First-principles data

With r2SCAN+D3(BJ), we obtain for RuGaF6 (No. 148) a net magnetic moment of 1.00 μB per formula unit.
With PBE+U, we obtain for Cu2CoO3 (No. 59) a magnetic moment per formula unit of 0.00 μB.
Calculations on ZrPt5Ga2 (No. 139) with r2SCAN meta-GGA yield a net magnetic moment of 0.00 μB/formula unit.
Calculations on PdCrO2 delafossite with vdW-DF3-opt2 (remark: in its own antiferromagnetic order) yield a total spin moment of 0.00 μB/formula unit.
With r2SCAN meta-GGA, we obtain for perovskite NdVO3 (remark: 4f moments left out) a magnetic moment per formula unit of 0.00 μB.
Calculations on CoAgAs (No. 189) with r2SCAN+rVV10 yield a total spin moment per formula unit of 0.00 μB.
Calculations on Al3FeCo2Ni2 (I4mm) with DFT-LDA (remark: another spin order may be lower) yield a total magnetization per formula unit of 4.64 μ_B.
Calculations on cobalt(III) oxyhydroxide (CoO2H) (No. 205) with r2SCAN+rVV10 yield a magnetic moment per formula unit of 0.00 μB.